Simulation summary

rock-salt tin selenide was studied in PET-MAD-S 1.6 (machine-learned potential), where its cell volume equals 219.3 Å³ and its number of formula units Z equals 4.
Within PET-OMAD-S (machine-learned potential), chalcopyrite copper indium diselenide (I-42d) is found to have a unit-cell volume of 385.5 Å³ and a number of atoms in the cell of 16.
Within r2SCAN, tetragonal ZrK2SiO5 (P4/nmm) is found to have a cell volume V of 270.9 Å³ and a number of formula units Z of 2.
Within SevenNet-l3i5 (machine-learned potential), monoclinic NbTaAsP (Pc) is found to have a cell volume (8 atoms) of 134.9 Å³ and a volume per atom of 16.86 Å³.
tetragonal RhVTa2 (P4/mmm) was studied in PBEsol, where its volume of the unit cell equals 61.51 Å³ and its number of formula units Z equals 1.
wurtzite aluminum antimonide was studied in PBE, where its unit cell volume equals 120.4 Å³, its number of atoms in the cell equals 4 and its volume per atom equals 30.10 Å³.
TiCu4Al (Cmmm) was studied in EAM (force field), where its unit-cell volume (Z = 2) equals 166.3 Å³.
orthorhombic TlAgS (Pnma) was studied in SevenNet-l3i5 (machine-learned potential) (remark: doubtful: it relaxed to a cell whose proportions differ from the given one's by over 8%), where its volume of the conventional unit cell equals 305.2 Å³ and its number of formula units Z equals 4.
Within r2SCAN, anilite (Cu7S4) is found to have a cell volume V of 668.4 Å³ and a number of formula units Z of 4.
orthorhombic Nb2BC (Cmcm) was studied in r2SCAN, where its cell volume V equals 184.2 Å³, its number of atoms in the cell equals 16 and its volume per atom equals 11.51 Å³.
Within r2SCAN+rVV10, trigonal NbHgKBr6 (P-31c) is found to have a volume of the conventional unit cell of 640.1 Å³ and a number of formula units Z of 2.
Within r2SCAN, orthorhombic HfMg4N4 (Pnnm) is found to have a volume of the unit cell (36 atoms) of 471.2 Å³ and a volume per atom of 13.09 Å³.